First-principles data

According to DFT-r2SCAN, Au₂InTe (P4/mmm) has an interband ε2 (0.5 eV) of 37, an interband ε2 (0.75 eV) of 43, an interband ε2 (1 eV) of 23, an interband ε2 (1.25 eV) of 20, an interband ε2 (1.5 eV) of 21 and an interband ε2 (2 eV) of 21.

According to DFT-r2SCAN, Ba2Sc2O5 (C2/c) has a computed band gap of 3.85 eV.